| crystal | space group | method | result |
|---|---|---|---|
| trigonal Hg1 S2 Zn1 | P3m1, #156 | DFT (PBE) | conventional cell volume 93.67 Å³; number of formula units Z 1; volume per atom 23.42 Å³ |
| tetragonal Ag1 Ti1 Zr1 | I4mm, #107 | r2SCAN+SOC | conventional cell volume 114.8 Å³; number of atoms in the cell 6 |
| hexagonal Ag3 As2 Ca3 Sb1 | P$\bar{6}$2m, #189 | r2SCAN+rVV10 | unit cell volume (9 atoms) 198.8 Å³; volume per atom 22.08 Å³ |
| hexagonal Ge2 Ir3 Pd1 | P$\bar{6}$m2, #187 | BEEF-vdW | unit cell volume 89.77 Å³; number of formula units Z 1; volume per atom 14.96 Å³ |
| tetragonal Au1 Ni9 Sn2 | P4/mmm, #123 | DFT (PBEsol) | unit cell volume 147.8 Å³; number of atoms in the cell 12 |
| rammelsbergite (NiAs2) | Pnnm | mBEEF | unit cell volume 94.86 Å³; number of atoms in the cell 6; volume per atom 15.81 Å³ |
| rhombohedral Ag2 Cl6 In1 K1 | R$\bar{3}$, #148 | r2SCAN meta-GGA | cell volume (hexagonal axes) 867.0 Å³; number of atoms in the cell 30 |
| tetragonal Te2 Tl1 Y1 | I4/mcm, #140 | r2SCAN meta-GGA | cell volume 577.8 Å³; number of formula units Z 4 |
| orthorhombic Ca2 Pu1 Te3 | Immm, #71 | r2SCAN+rVV10 | cell volume V 384.8 Å³; number of formula units Z 2 |
| tetragonal B2 V3 | P4/mbm, #127 | r2SCAN meta-GGA | volume of the conventional unit cell 97.70 Å³; number of formula units Z 2; volume per atom 9.770 Å³ |
| monoclinic Au2 Cs3 P2 Rb1 | Pm, #6 | PBEsol+D3(BJ) | cell volume 239.4 Å³; number of formula units Z 1 |
| LaPO4 | I41/a | DFT (PBEsol) | unit cell volume 293.0 Å³; number of atoms in the cell 24 |
| tetragonal Ba1 Ca1 Te2 | P4/mmm, #123 | DFT-LDA | unit cell volume 144.0 Å³; number of atoms in the cell 4 |
| CuHg2BSe4 | I-4 | SOGGA11-X | unit-cell volume 368.7 Å³; number of formula units Z 2 |
| trigonal B1 Ga1 N2 | P3m1, #156 | DFT (PBEsol) | volume of the unit cell 34.21 Å³; number of atoms in the cell 4; volume per atom 8.551 Å³ |
| hexagonal Li1 O3 Ta1 | P6$_3$22, #182 | PET-OMAD-S (machine-learned potential) | conventional cell volume (10 atoms) 97.59 Å³ |
| tetragonal Ir3 La2 Mg1 Si4 | P$\bar{4}$m2, #115 | r2SCAN meta-GGA | unit-cell volume 184.0 Å³; number of formula units Z 1 |
| orthorhombic Nb1 Rb3 Se2 Te2 | Fmm2, #42 | r2SCAN meta-GGA | cell volume (Z = 4) 1297 Å³ |
| LaEuAlO4 | I4mm | r2SCAN meta-GGA | unit-cell volume 175.6 Å³; number of atoms in the cell 14 |
| trigonal Ni1 Rh2 | P$\bar{3}$m1, #164 | MACE-MPA-0 (machine-learned potential) | conventional cell volume (Z = 2) 79.60 Å³ |
| orthorhombic Au2 Nb2 V1 | Fmmm, #69 | r2SCAN meta-GGA | cell volume (20 atoms) 335.8 Å³ |
| cubic Pd | Fm$\bar{3}$m, #225 | r2SCAN meta-GGA | unit cell volume (4 atoms) 59.63 Å³ |
| orthorhombic C1 N1 Ta1 W1 | Pmm2, #25 | DFT (PBEsol) | unit cell volume (4 atoms) 41.99 Å³; volume per atom 10.50 Å³ |
| orthorhombic O4 Sr1 Y2 | Pnma, #62 | r2SCAN meta-GGA | cell volume V (28 atoms) 409.4 Å³ |
| monoclinic H1 I1 Rb2 Se1 | P2$_1$/m, #11 | DFT (PBEsol) | unit cell volume 361.3 Å³; number of atoms in the cell 10 |
| cubic La3 O1 Sn1 | Pm$\bar{3}$m, #221 | PET-OMAD-S (machine-learned potential) | unit cell volume (Z = 1) 126.1 Å³ |
| orthorhombic Be1 Er1 Rb1 Se3 | Cmcm, #63 | r2SCAN+rVV10 | conventional cell volume (Z = 4) 635.5 Å³; volume per atom 26.48 Å³ |
| orthorhombic Au6 Ta1 V1 | Cmmm, #65 | BEEF-vdW | volume of the unit cell (Z = 2) 287.3 Å³ |
| hexagonal Nb1 S2 Te2 W1 | P$\bar{6}$m2, #187 | PBE+D3(BJ) | unit cell volume 124.6 Å³; number of atoms in the cell 6 |
| hexagonal Po1 Ti1 | P6$_3$/mmc, #194 | r2SCAN meta-GGA | conventional cell volume (Z = 2) 94.29 Å³ |
| trigonal Au3 Pd1 Sn6 | P3m1, #156 | r2SCAN meta-GGA | volume of the unit cell 236.2 Å³; number of formula units Z 1; volume per atom 23.62 Å³ |
| rhombohedral As2 Ge1 Te4 | R$\bar{3}$m, #166 | r2SCAN+rVV10 | cell volume V (hexagonal axes, Z = 3) 587.4 Å³ |